With r²SCAN, we obtain for cubic TiV (Pm3̄m, cubic) a cell volume (Z = 1) of 32.46 Å³ and a volume per atom of 16.23 Å³.
Calculations on orthorhombic La₃AsO₆ (Cmc2₁, orthorhombic) with r²SCAN yield a cell volume of 679.2 Å³, a number of atoms in the cell of 40 and a volume per atom of 16.98 Å³.
With HSE, we obtain for monoclinic Ba₂ZnCd₃Al₂Si₂ (C2, monoclinic) a cell volume of 479.3 Å³ and a number of formula units Z of 2.
Calculations on monoclinic Cu₂Se₃S (Pm, monoclinic) with PET-OMAD-S (machine-learned potential) yield a cell volume of 108.4 Å³ and a number of formula units Z of 1.
Calculations on tetragonal Ta₄NbC₅ (I4/m, tetragonal) with r²SCAN yield a cell volume of 222.8 Å³, a number of atoms in the cell of 20 and a volume per atom of 11.14 Å³.
With MACE-MPA-0 (machine-learned potential), we obtain for orthorhombic CsAlTe₂ (Immm, orthorhombic) a cell volume of 681.9 Å³ and a number of formula units Z of 4.
With r²SCAN, we obtain for orthorhombic SrPF (Cmcm, orthorhombic) a cell volume of 230.0 Å³ and a number of atoms in the cell of 12.
With PBE+D3(BJ), we obtain for trigonal SnZrNb₂S₈ (P3m1, trigonal) a cell volume of 242.7 Å³ and a number of atoms in the cell of 12.
Calculations on Ti5Pb (P2/m) with PET-OMAD-S (machine-learned potential) yield a cell volume (Z = 1) of 105.9 Å³ and a volume per atom of 17.65 Å³.
Calculations on LaCuSe2 (P21/c) with r²SCAN yield a cell volume (16 atoms) of 373.9 Å³ and a volume per atom of 23.37 Å³.
With GGA-PBE, we obtain for orthorhombic HfTi₂SiO₈ (Pmmm, orthorhombic) a cell volume of 127.3 Å³ and a number of atoms in the cell of 12.
Calculations on cubic VNb (Pm3̄m, cubic) with MACE-MPA-0 (machine-learned potential) yield a cell volume (2 atoms) of 31.44 Å³.
With revTPSS, we obtain for CaGeO3 perovskite (Pnma) a cell volume of 210.8 Å³ and a number of formula units Z of 4.
Calculations on Ti2ZnSb3 (P-4m2) with OFR2 yield a cell volume (6 atoms) of 118.9 Å³ and a volume per atom of 19.81 Å³.
Calculations on TbN (Fm-3m) with PBE0 yield a cell volume (8 atoms) of 119.3 Å³.
With r2SCAN+rVV10, we obtain for cubic Rb₂YInF₆ (Fm3̄m, cubic) a cell volume (Z = 4) of 830.0 Å³.
Calculations on bcc molybdenum with revPBE yield a cell volume of 32.04 Å³ and a number of atoms in the cell of 2.
Calculations on HfTeH2 (R3m) with r²SCAN yield a cell volume (hexagonal axes, Z = 3) of 165.9 Å³.
Calculations on tetragonal CeCoIn₅ (P4/mmm, tetragonal) with HSE yield a cell volume (Z = 1) of 167.4 Å³.
With GGA-PBE, we obtain for hexagonal NaAuAs (P6₃/mmc, hexagonal) a cell volume (6 atoms) of 141.8 Å³.
With r²SCAN, we obtain for orthorhombic Ba₃Al₁₂Se₂₀ (Pmn2₁, orthorhombic) a cell volume (70 atoms) of 1873 Å³ and a volume per atom of 26.76 Å³.
With PET-OMAD-S (machine-learned potential), we obtain for orthorhombic BaAg₂GeSe₂Te₂ (Fmm2, orthorhombic) a cell volume (32 atoms) of 912.8 Å³.
With r²SCAN, we obtain for orthorhombic Si₂CO₆ (C222, orthorhombic) a cell volume (Z = 2) of 206.9 Å³.
With r²SCAN, we obtain for NbIrCo4 (F-43m) a cell volume of 297.3 Å³ and a number of formula units Z of 4.